Calculated properties

According to r2SCAN+U, harmonic, TaVO5 (P21/c) (element: V) has a lowest q = 0 optical phonon wavenumber at the r2SCAN+U level (negative for an unstable mode) of 38 cm^-1, an ω$_{max}$(Γ) (r2SCAN+U, no LO-TO splitting) of 1068 cm^-1, a lowest vibrational frequency among modes that double the unit cell (r2SCAN with Hubbard U, negative for an unstable mode) of 31 cm^-1, a r2SCAN+U most negative phonon frequency (0 if no imaginary modes) of 0 cm^-1, a maximum phonon frequency (r2SCAN+U) of 1069 cm^-1 and a ⟨ω$_{ph}$⟩ (r2SCAN+U) of 387 cm^-1.